When ordered GdCuGe0.5Sn0.5 (P-6m2, #187) is calculated with r2SCAN, the isotropic aggregate V_S is 2.439 km/s and the θ_D from elastic constants is 292.2 K.